Calculated properties

Formula; Space group; Theory; Remark; Net moment per formula unit [μB]
B₂Co₃; #127; r²SCAN; -; 4.03
Se₃TeV₂; #160; HISS; another spin order may be lower; 2.08
Co₃PtRh; #160; r²SCAN; another spin order may be lower; 6.75
FeGe₃Mn₄; #123; HSEsol; another spin order may be lower; 18.77
Co₄CsP₃; #123; GGA-PBEsol; -; 0.00
AlFe₁₄Sn; #65; GGA-PBEsol; another spin order may be lower; 29.68
Co₂FeMnNi₄; #25; GGA-PBEsol; another spin order may be lower; 11.31
Ag₄CoCu₅; #156; MS-PBEl; another spin order may be lower; 1.83
ScAlNb2Te6; Cm; r²SCAN+rVV10; -; 0.5
Fe₃Ti₂W; #123; LDA; another spin order may be lower; 1.62
Gd6Ag23Ge; Fm-3m; PBE+U; another spin order may be lower; 45.0
Ge₂O₁₀V₃; #136; r²SCAN+U; -; 0.00
CuCoZnGa; F-43m; r²SCAN; other calculations of this phase find no net moment; 1.43
La3Cu3P4; I-43d; GGA-PBEsol; -; 0.00
Bi2ScZr4N4; P-3m1; r²SCAN; -; 0.00
Au₃In; #194; r²SCAN+rVV10; -; 0.00
Au₂O₃SSe₃; #14; r²SCAN+rVV10; -; 0.00
Cu₂F₆Y; #12; r²SCAN; -; 1.00
stannite-type Cu₂HgSiTe₄; -; HSEsol; -; 0.00
Ba₂Cu₂MnO₂Te₂; #139; r²SCAN; -; 0.00
AgMnF3; Cmcm; r²SCAN+U; -; 0.00
SmMgTl; P-62m; r²SCAN; 4f moments left out; 0.00
Er₂STe; #166; HSE; another spin order may be lower; 6.01
AlCo₂GaO₅; #194; PBE+U; -; 0.00
Bi₂LiNaO₆; #14; HSE; -; 0.00
CuAu-I-type MnPd; -; SCAN; -; 0.00
NbO₈Ti₂V; #21; r²SCAN+rVV10; another spin order may be lower; 1.99
CMnY; #131; LDA; not the ground state; 2.25
Ag2U3S8; C2/m; r²SCAN+rVV10; -; 2.00
Ga4O2(C3N6)(CN2); Cc; r²SCAN+rVV10; -; 0.00
HoLi₃O₃; #167; r²SCAN; 4f moments left out; 0.00
HfN₅Tm₄; #87; r²SCAN; 4f moments left out; 0.00